First-principles data

ZrTi3O8 (space group Cmmm)
functional: r2SCAN+U
volume: 11 Å³ per atom